DFT results

| Formula | Space group | Method | Remark | Energy of mixing from CsRbPtC2 and CsKPtC2 in the P3m1 structure [meV/atom] |
|---|---|---|---|---|
| Cs2KRbPt2C4 | Cm, monoclinic | LDA | doubtful: it includes the strain energy of another functional's geometry | -0.168 |